DFT results

With r2SCAN+rVV10, we obtain for IrH2Br6 [C2/c, No. 15] a calculated E_gap of 0.1 eV. Calculations on NaAlVO4 [I-4, No. 82] with hybrid DFT (HSE06) yield a calculated E_gap of 2.6 eV. Calculations on Sc2N [P6_3mc, No. 186] with hybrid DFT (HSE06) yield a calculated E_gap of 0.0 eV. With hybrid DFT (HSE06), we obtain for hcp Al [P6_3/mmc, No. 194] a calculated E_gap of 0.0 eV. In experiments on Al (Fm-3m), the band gap is 0 eV (a metal, no gap). With hybrid DFT (HSE06), we obtain for ZnMnBr4 [R-3m, No. 166] a calculated E_gap of 4.2 eV. With DFT (r2SCAN), we obtain for LaAuZn2 [F-43m, No. 216] a calculated E_gap of 0.0 eV. With hybrid DFT (HSE06), we obtain for RbGaBP2O8(OH) [P2_1/c, No. 14] a calculated E_gap of 6.9 eV. Calculations on Sb3AsS6 [P2_1/m, No. 11] with r2SCAN+rVV10 yield a calculated E_gap of 0.5 eV. With hybrid DFT (HSE06), we obtain for TaAl4 [I4/m] a calculated E_gap of 0.0 eV. With hybrid DFT (HSE06), we obtain for Hf2S2SeTe [P3m1] (on the lattice of Ti2S2SeTe) a calculated E_gap of 0.0 eV. With hybrid DFT (HSE06), we obtain for Ti2Sb [Pnma, No. 62] a calculated E_gap of 0.0 eV. With hybrid DFT (HSE06), we obtain for a random alloy of V1.75Al0.25O3 [C2/c] a calculated E_gap of 2.2 eV. Calculations on COS [R3m, No. 160] (at 1.5 GPa) with HSE06+D3 yield a calculated E_gap of 5.9 eV. With hybrid DFT (HSE06), we obtain for U(PO4)Cl [Cmcm, No. 63] a calculated E_gap of 3.1 eV. Calculations on CaZn7O8 [P3m1] with DFT (PBEsol) yield a calculated E_gap of 1.0 eV. Calculations on In5GaN3Sb3 [P3m1] with DFT (PBEsol) yield a calculated E_gap of 0.0 eV. Calculations on Cr2C [I4/mcm, No. 140] with DFT (PBEsol) yield a calculated E_gap of 0.0 eV. Calculations on MgMnV(PO4)2F2 [P1, No. 1] with hybrid DFT (HSE06) yield a calculated E_gap of 1.6 eV. With hybrid DFT (HSE06), we obtain for La2BiTh2SbO2NH [Pmm2, No. 25] a calculated E_gap of 0.1 eV. Calculations on LaYIr2Ga4 [Amm2, No. 38] with DFT (r2SCAN) yield a calculated E_gap of 0.0 eV. With r2SCAN-L, we obtain for Rb2Cu2HfS4 [C222, No. 21] (+1.5% uniaxial strain along [001]) a calculated E_gap of 2.4 eV. Calculations on a 2D sheet of GeSeTe [P3m1, No. 156] (1 layer) with r2SCAN+D3(BJ) yield a calculated E_gap of 0.0 eV. With hybrid DFT (HSE06), we obtain for ordered Mg0.5Cd0.5O [R-3m, No. 166] a calculated E_gap of 2.7 eV. With hybrid DFT (HSE06), we obtain for Cs2Pa3OsO12 [R-3m, No. 166] a calculated E_gap of 1.1 eV. Calculations on Hf3GeO8 [Pmmm, No. 47] with evGW@r2SCAN yield a calculated E_gap of 4.1 eV. Calculations on Na3Cu(CO3)(PO4) [P2_1/m, No. 11] with hybrid DFT (HSE06) yield a calculated E_gap of 4.1 eV. Calculations on CdHfZn [I4mm, No. 107] with hybrid DFT (HSE06) yield a calculated E_gap of 0.0 eV. With DFT (r2SCAN), we obtain for CaPd10P3 [Fm-3m, No. 225] a calculated E_gap of 0.0 eV. Calculations on B4PAs2Sb [R3m, No. 160] with HLE17 yield a calculated E_gap of 1.2 eV. Calculations on W3VCN [Imm2, No. 44] (+3% biaxial strain in the (010) plane) with LDA (VWN) yield a calculated E_gap of 0.0 eV. With GW (G0W0@r2SCAN), we obtain for Li2TaNbO6 [R3, No. 146] a calculated E_gap of 5.5 eV. With GW (G0W0@r2SCAN), we obtain for Ba2MgBiSb [Cmc2_1, No. 36] a calculated E_gap of 1.5 eV.